Computed values

Crystal & Space group & Method & Result \\
\hline
monoclinic KClO$_{3}$ & P2$_{1}$/m & MS2 & conventional cell volume (Z = 2) 175.0 Å³ \\
monoclinic K$_{2}$Fe$_{2}$O$_{3}$Se & C2 & r2SCAN & unit cell volume (16 atoms) 312.0 Å³ \\
Ge & P43212 & GFN1-xTB (tight binding) & unit cell volume 268.6 Å³; number of atoms in the cell 12 \\
trigonal InBNAs & P3m1 & LDA & volume of the unit cell 57.92 Å³; number of formula units Z 1 \\
Ta2Co & I4/mcm & SevenNet-l3i5 (machine-learned potential) & unit cell volume 187.1 Å³; number of atoms in the cell 12 \\
cubic In$_{7}$AlAs$_{8}$ & F$\bar{4}$3m & r2SCAN & unit cell volume 1774 Å³; number of formula units Z 4 \\
triclinic Ca$_{3}$Co$_{5}$O$_{10}$ & P$\bar{1}$ & r2SCAN+U & volume of the conventional unit cell (18 atoms) 194.4 Å³ \\
tetragonal MoSiAs & P4/nmm & PBEsol & unit cell volume (Z = 2) 90.48 Å³ \\
orthorhombic Au$_{2}$Se$_{3}$ & Fdd2 & r2SCAN & unit cell volume (Z = 8) 951.0 Å³; volume per atom 23.78 Å³ \\
tetragonal Zr$_{5}$TaSi$_{4}$ & P4/m & LDA & unit cell volume (Z = 1) 174.3 Å³ \\
Ba2SrGaO & P4/mmm & MACE-MPA-0 (machine-learned potential) & cell volume 155.5 Å³; number of atoms in the cell 5; volume per atom 31.10 Å³ \\
tetragonal Cd$_{3}$F$_{2}$Br$_{4}$ & I4/mmm & r2SCAN & unit cell volume (Z = 2) 542.0 Å³ \\
tetragonal Hf$_{3}$Ru$_{2}$Pt & P4/mmm & HSE06 & cell volume V (Z = 1) 104.2 Å³ \\
trigonal TiTa$_{2}$CN$_{2}$ & P$\bar{3}$m1 & PET-OMAD-S (machine-learned potential) & volume of the conventional unit cell 61.77 Å³; number of atoms in the cell 6 \\
hexagonal YNiP & P$\bar{6}$m2 & r2SCAN & cell volume 50.73 Å³; number of formula units Z 1; volume per atom 16.91 Å³ \\
Fe2Co3Pd3 & P4mm & PET-OMat-S (machine-learned potential) & volume of the unit cell (8 atoms) 103.2 Å³ \\
Cd4LaY & F-43m & PBEsol & unit cell volume 576.5 Å³; number of atoms in the cell 24 \\
Ti5TaAl2C4 & P-3m1 & MACE-MPA-0 (machine-learned potential) & conventional cell volume 153.9 Å³; number of formula units Z 1; volume per atom 12.83 Å³ \\
orthorhombic NiPt$_{2}$Cu$_{3}$ & Pmmm & LDA & cell volume V (6 atoms) 72.94 Å³ \\
α-Cr & - & vdW-DF2 & unit-cell volume (2 atoms) 24.86 Å³ \\
rhombohedral LuHf$_{7}$NiRh$_{4}$Ir$_{3}$Bi$_{8}$ & R3m & r2SCAN+rVV10 & unit cell volume (hexagonal axes, 72 atoms) 1547 Å³ \\
CsCl-type LiAg & Pm-3m & PBE & unit cell volume (Z = 1) 32.09 Å³ \\
cubic Zr$_{3}$Pt$_{4}$Sb$_{4}$ & P$\bar{4}$3m & r2SCAN & cell volume (Z = 1) 256.2 Å³ \\
orthorhombic BeSn$_{2}$N$_{2}$ & P2$_{1}$2$_{1}$2$_{1}$ & r2SCAN & unit cell volume (Z = 12) 934.8 Å³ \\
orthorhombic Ac$_{4}$P$_{3}$S & Cmmm & r2SCAN & cell volume V (Z = 2) 489.8 Å³ \\
monoclinic Ag$_{2}$In$_{2}$SSe$_{3}$ & C2 & MACE-MPA-0 (machine-learned potential) & conventional cell volume (16 atoms) 450.3 Å³; volume per atom 28.14 Å³ \\
orthorhombic InAlPAs & Pmn2$_{1}$ & PET-OMat-S (machine-learned potential) & unit-cell volume 198.9 Å³; number of formula units Z 2; volume per atom 24.86 Å³ \\
Sr2CaSbBr3 & P4/mmm & PBEsol+D3 & unit cell volume (Z = 1) 239.3 Å³ \\
hexagonal Zr$_{2}$MoN & P6$_{3}$/mmc & PET-MAD-S 1.6 (machine-learned potential) & cell volume (Z = 2) 128.5 Å³; volume per atom 16.07 Å³ \\
monoclinic LaAu$_{3}$SiAl & P2/m & RPBE & unit cell volume 122.6 Å³; number of formula units Z 1 \\
orthorhombic CsHg$_{2}$InSe$_{4}$ & I222 & PBEsol & unit cell volume 526.7 Å³; number of formula units Z 2 \\
KBaScWO6 & F-43m & PBEsol & volume of the conventional unit cell (40 atoms) 524.8 Å³ \\